First-principles data

r2SCAN+rVV10 gives the (010) surface plane of Y2GaTe [Cmcm, #63] (Te termination above Y) an electron work function of 3.57 eV.

PBEsol predicts that TlNa2CuO2 [I4mm, #107] has a volumetric mass density of 5.956 g/cm^3, an average distance from each atom to its closest neighbor of 2.152 Å, a cell length a of 4.151 Å, a cell length c of 11.20 Å and an average nearest-neighbor distance at the 13-coordinate Tl site of 3.285 Å.